Task: estimate the r2SCAN+rVV10 result for AuNbS3 (P2_1/m, #11).
Answer: formation energy from the elements -0.7 eV atom⁻¹